Calculations on Mn5GeSi2 (Amm2) with r2SCAN yield a mean interband contribution to Im ε between 800 and 2500 nm of 29.1, a mean absorption cross section per unit volume of a small sphere in water at wavelengths from 700 to 1350 nm of 5.0 μm² per μm³ and a mean absorption cross section per unit volume of a small sphere in water at wavelengths from 400 to 700 nm of 16.1 μm² per μm³.

With LDA, we obtain for TaIrPtNi (No. 47) a volume per atom of 14 A^3/atom.

With HSE06, we obtain for an In-on-Ag antisite defect in AgInTeSe (No. 9) (remark: further charges may be stable) a (2+/+) thermodynamic transition level above the valence band edge of 0.88 eV, a (2+/+) thermodynamic transition level below the conduction band edge of 0.04 eV, a (+/0) thermodynamic transition level above the valence band edge of 0.91 eV and a (+/0) thermodynamic transition level below the conduction band edge of 0.01 eV.

With r2SCAN, we obtain for ScCuGa2 (Pnma) a mean atoms-in-molecules (AIM) charge on Sc of 1.52 e, a mean atoms-in-molecules (AIM) charge on Cu of -0.50 e and a mean atoms-in-molecules (AIM) charge on Ga of -0.51 e.

With PBEsol, we obtain for Ti2WRh (No. 123) (remark: without LO-TO splitting) a highest Γ-point phonon frequency of 322 cm⁻¹.

With r2SCAN, we obtain for Ta3Au2 (No. 139) a shear modulus G of 74.4 GPa, a Young's modulus E of 200 GPa, a lateral contraction ratio ν of 0.34, a mass density of 17.7 g cm⁻³, a bulk modulus B of 211 GPa and an A^U of 1.0.

Calculations on the 99Ru Mössbauer spectrum of Hf3Co2Ru (No. 123) with r2SCAN yield a Ru isomer shift δ (vs. Ru metal) of -0.03 mm/s, an eQV_zz(Ru) of 0.01 mm/s, an electric field gradient V_zz at Ru of 0.193 ×10²¹ V/m² and an asymmetry parameter of the electric field gradient at Ru of 0.00.

Calculations on Sr2CuPbTe4 (No. 10) with HSE06 yield a volume per atom of 34 A^3/atom.

Calculations on monoclinic TlGaSe2 (C2/c) with r²SCAN+rVV10 yield a m* of holes at 3° from the normal to (001) of 0.15 mₑ, an effective hole mass along a direction 3° from the a axis of 0.58 mₑ and an effective hole mass parallel to b of 0.59 mₑ.

Calculations on an As-on-S substitution (next to 2 Au) in LaAuS2 (No. 7) (1 of 16 replaced) with HSE06 yield a unit cell dimension a of 4.483 Å, a b of 9.356 Å, a length of lattice vector c of 7.115 Å, a doped-site bond distance d_avg, averaged over the 2 nearest neighbours of 2.379 Å and a relative change in volume per atom of 0.825 %.

With r2SCAN, we obtain for La2HfVN5 (No. 36) an elastic constant C44 of 72.8 GPa, an elastic constant C55 of 50.8 GPa and an elastic constant C66 of 95.7 GPa.

Calculations on Ru2AlSi (No. 123) with r2SCAN yield an imaginary part of the interband dielectric function at 0.5 eV of 17, an imaginary part of the interband dielectric function at 0.75 eV of 4.4, an imaginary part of the interband dielectric function at 1 eV of 2.2, an imaginary part of the interband dielectric function at 1.25 eV of 1.5, an imaginary part of the interband dielectric function at 1.5 eV of 1.2 and an imaginary part of the interband dielectric function at 2 eV of 3.6.

With MACE-MPA-0 (machine-learned potential), we obtain for Ba2CaUO6 (No. 225) a G_H of 47.35 GPa, a Hill Young's modulus E_H of 122.2 GPa, a C11 of 171.0 GPa, a C12 of 60.14 GPa, a C44 of 42.62 GPa and a ν_H of 0.290.

With r2SCAN, we obtain for amorphous nickel-molybdenum-nitrogen (62 at.% Ni, 15 at.% Mo and 23 at.% N) (remark: a learned potential made the glass; not converged) a Seebeck coefficient at room temperature of 4.2 uV/K.

With r²SCAN+U, we obtain for BaSr2Y2Cu2PtO10 (No. 8) a formation energy from the elements of -2.5 eV atom⁻¹.

With r2SCAN, we obtain for HfNi4Be2Si2 (113) (No. 123) (NSP calculation) a workfunction of 4.7 eV.

With r2SCAN, we obtain for CrNi12Zn3 (No. 123) an unscreened plasma frequency of 3.54 eV, an rms Fermi velocity ⟨v_F²⟩^(1/2) of 2.60 ×10⁵ m/s, a ρλ of 13.2 ×10⁻¹⁶ Ω m², an ω_p,min of 2.60 eV, a highest plasma frequency ω_p in any direction of 3.92 eV and a figure of merit ρλ along the optimal transport axis of 11.0 ×10⁻¹⁶ Ω m².

Calculations on Ba2AgAu2 (Immm) with r2SCAN yield an absorption cross section per unit volume of a small sphere in water from 400 to 700 nm of 29 μm²/μm³ and an absorption cross section per unit volume of a small sphere in water from 700 to 1350 nm of 7.8 μm²/μm³.

Calculations on bismuth orthosilicate (No. 220) with HSE06 yield a C33 of 129 GPa, a C44 of 52.6 GPa and a C66 of 52.6 GPa.

With r2SCAN, we obtain for AgNbTeO6 (No. 163) a strongest infrared line wavenumber of 433 cm⁻¹, an intensity of the strongest IR band of 2930 km/mol, a total infrared absorption intensity of 8141 km/mol and a highest polar LO phonon frequency of 698 cm⁻¹.

With PBEsol, we obtain for LaNi (P21/m) a volume per atom of 22 A^3/atom.

With r2SCAN, we obtain for Nb5Al2C3 (No. 166) a plasma frequency ω_p of 3.3 eV, an rms Fermi velocity √⟨v_F²⟩ of 0.45 ×10⁶ m/s, a density of states at the Fermi level for both spins of 0.29 per eV per atom, a λ_ep of 0.35, an electron–phonon transport coupling constant λ_tr of 0.34 and a phonon energy at which the cumulative transport electron-phonon coupling reaches half its total of 26 meV.

With PBEsol, we obtain for LiAlO2 (P63/mmc) (at 12 GPa) an orientationally averaged effective hole mass (harmonic average) of 1.214 mₑ.

Calculations on Be3AlH9 (No. 9) with r²SCAN with spin–orbit coupling yield a magnitude of the valence-band spin splitting of 0.00 meV and a conduction-electron spin splitting of 0.00 meV.

With r²SCAN+rVV10, we obtain for Cd(0001) on top of CaF2(111) (remark: this method failed a lab check: a work of adhesion's change between two substrates) a separation work of 0.340 J m⁻², an interfacial work of adhesion (bounded above by 2γ of the metal) of 0.339 J m⁻² and a θ_c of 105 deg.

With r2SCAN, we obtain for Y2MgRu (No. 123) a formation energy from the elements of -0.3 eV atom⁻¹.

With r2SCAN, we obtain for Sc2Ti3N6 (No. 12) a shear modulus G of 150 GPa and a Young's modulus E of 364 GPa.

Calculations on NiCu3 (R-3m) with r2SCAN yield a volume per atom of 11 A^3/atom.

With r²SCAN+rVV10 with HSE06 band edges, we obtain for P-31m Ta2N(0001) on F-43m InSb(111)A (remark: this method failed a lab check: a barrier's change between two metals on one substrate) an n-type SBH of 0.04 eV.

Calculations on LaCe2YS4 (No. 10) with r2SCAN yield an electric field gradient V_zz at La of -1.67 ×10²¹ V/m², an asymmetry parameter of the electric field gradient at La of 0.57, a magnitude of the La quadrupole coupling constant of 8.33 MHz, a highest NQR transition frequency for La of 1.72 MHz, an electric field gradient V_zz at Y of 0.52 ×10²¹ V/m² and an asymmetry parameter of the electric field gradient at Y of 0.65.

With r2SCAN, we obtain for Pd3Cu3Au2 (No. 47) a density of states at the Fermi level with spin-orbit coupling of 0.37 per eV per atom.

With MACE-MPA-0 (machine-learned potential), we obtain for a neutral Ac-on-Y antisite defect in Na2AcYSe4 (No. 10) (pure-element reservoirs, 32-atom supercell) an energy of formation of -0.1 eV.